Computed values

monoclinic CaGa2O4, at a temperature of 600 K by r2SCAN => median free path (heat carriers) 11 nm, median speed (heat carriers) 2.7 km/s, median lifetime (heat carriers) 3.5 ps
WCo7 in P-6m2, at 300 K by r2SCAN => median free path (heat carriers) 15 nm, median speed (heat carriers) 2.4 km/s, median lifetime (heat carriers) 6.0 ps
trigonal Cd5Te4Se in P3m1, at a temperature of 300 K by r²SCAN+rVV10 => median free path (heat carriers) 77 nm, median speed (heat carriers) 1.4 km/s, median lifetime (heat carriers) 56 ps
triclinic YbMoO4Cl in P-1, at a temperature of 300 K by r2SCAN => median free path (heat carriers) 24 nm, median speed (heat carriers) 2.4 km/s, median lifetime (heat carriers) 9.3 ps
BaTeO4 in P21/c, at 600 K by r2SCAN => median free path (heat carriers) 6.8 nm, median speed (heat carriers) 1.9 km/s, median lifetime (heat carriers) 3.7 ps
orthorhombic BiScO4 in Cmmm, at a temperature of 300 K by r2SCAN => median free path (heat carriers) 56 nm, median speed (heat carriers) 3.3 km/s, median lifetime (heat carriers) 17 ps
pyrochlore Nd2Pt2O7, at a temperature of 300 K by r2SCAN => median free path (heat carriers) 170 nm, median speed (heat carriers) 2.9 km/s, median lifetime (heat carriers) 59 ps
tetragonal BaSr11Al4O16F4 in P422, at a temperature of 300 K by r2SCAN => median free path (heat carriers) 3.3 nm, median speed (heat carriers) 2.6 km/s, median lifetime (heat carriers) 1.6 ps
trigonal CaMg5Bi4 in P-3m1, at a temperature of 300 K by r²SCAN+rVV10 => median free path (heat carriers) 13 nm, median speed (heat carriers) 1.6 km/s, median lifetime (heat carriers) 9.2 ps
elpasolite Cs2NaYF6, at a temperature of 300 K by r2SCAN => median free path (heat carriers) 10 nm, median speed (heat carriers) 1.9 km/s, median lifetime (heat carriers) 4.3 ps
trigonal BaGeTeO6 in P-31c, at a temperature of 600 K by r2SCAN => median free path (heat carriers) 11 nm, median speed (heat carriers) 2.7 km/s, median lifetime (heat carriers) 5.1 ps
orthorhombic Ga5P3Se2S in Pmm2, at a temperature of 300 K by r2SCAN => median free path (heat carriers) 160 nm, median speed (heat carriers) 2.4 km/s, median lifetime (heat carriers) 66 ps
Nb4SiTe4 in Pbam, at 600 K by r²SCAN+rVV10 => median free path (heat carriers) 59 nm, median speed (heat carriers) 2.1 km/s, median lifetime (heat carriers) 14 ps
pyrite-type SnO2 in Pa-3, at 300 K by r2SCAN => median free path (heat carriers) 47 nm, median speed (heat carriers) 3.4 km/s, median lifetime (heat carriers) 13 ps
tetragonal BaLa2MnSe5 in I4/mcm, at a temperature of 600 K by r²SCAN+rVV10 => median free path (heat carriers) 5.5 nm, median speed (heat carriers) 1.9 km/s, median lifetime (heat carriers) 3.1 ps
orthorhombic LiSmEu2O4 in Pnma, at a temperature of 600 K by r2SCAN => median free path (heat carriers) 12 nm, median speed (heat carriers) 2.4 km/s, median lifetime (heat carriers) 5.0 ps
orthorhombic CsHoSiS4 in P212121, at a temperature of 600 K by r²SCAN+rVV10 => median free path (heat carriers) 5.8 nm, median speed (heat carriers) 1.6 km/s, median lifetime (heat carriers) 3.9 ps
YAgSeS in Cmm2, at 300 K by r2SCAN => median free path (heat carriers) 20 nm, median speed (heat carriers) 2.0 km/s, median lifetime (heat carriers) 10 ps
orthorhombic Cu3VTe2S2 in Cmm2, at a temperature of 600 K by r2SCAN => median free path (heat carriers) 50 nm, median speed (heat carriers) 1.9 km/s, median lifetime (heat carriers) 25 ps
orthorhombic SnO in Pmn21, at a temperature of 300 K by r²SCAN+rVV10 => median free path (heat carriers) 120 nm, median speed (heat carriers) 2.1 km/s, median lifetime (heat carriers) 48 ps
rhombohedral Sr3ScCrO6 in R-3c, at a temperature of 300 K by r²SCAN+U => median free path (heat carriers) 20 nm, median speed (heat carriers) 3.4 km/s, median lifetime (heat carriers) 6.6 ps
cubic Ga4AsP3 in P-43m, at a temperature of 300 K by r2SCAN => median free path (heat carriers) 370 nm, median speed (heat carriers) 3.0 km/s, median lifetime (heat carriers) 130 ps
hexagonal MgAs2O6 in P63/mcm, at a temperature of 600 K by r2SCAN => median free path (heat carriers) 13 nm, median speed (heat carriers) 4.7 km/s, median lifetime (heat carriers) 2.7 ps
VSe3 in P21/m, at 300 K by r²SCAN+rVV10 => median free path (heat carriers) 36 nm, median speed (heat carriers) 1.9 km/s, median lifetime (heat carriers) 14 ps
tetragonal DyBi2O4Br in P4/mmm, at a temperature of 300 K by r2SCAN => median free path (heat carriers) 42 nm, median speed (heat carriers) 2.1 km/s, median lifetime (heat carriers) 19 ps
K2Mg2Si2O7 in P-31m, at 300 K by r2SCAN => median free path (heat carriers) 21 nm, median speed (heat carriers) 4.2 km/s, median lifetime (heat carriers) 4.9 ps
tetragonal BiGaRuO6 in P42nm, at a temperature of 600 K by r2SCAN => median free path (heat carriers) 20 nm, median speed (heat carriers) 3.0 km/s, median lifetime (heat carriers) 6.3 ps
triclinic MnInCr2O6 in P1, at a temperature of 300 K by r²SCAN+U => median free path (heat carriers) 79 nm, median speed (heat carriers) 3.8 km/s, median lifetime (heat carriers) 18 ps
BaMgS2 in Pmmn, at 300 K by r²SCAN+rVV10 => median free path (heat carriers) 24 nm, median speed (heat carriers) 2.5 km/s, median lifetime (heat carriers) 9.4 ps
27R-SiC, at a temperature of 600 K by r2SCAN => median free path (heat carriers) 120 nm, median speed (heat carriers) 6.8 km/s, median lifetime (heat carriers) 16 ps
cubic Co5MnSe8 in F-43m, at a temperature of 600 K by r2SCAN => median free path (heat carriers) 43 nm, median speed (heat carriers) 2.5 km/s, median lifetime (heat carriers) 17 ps
KNaSi2O5 in P21/c, at 600 K by r2SCAN => median free path (heat carriers) 1.4 nm, median speed (heat carriers) 2.7 km/s, median lifetime (heat carriers) 0.79 ps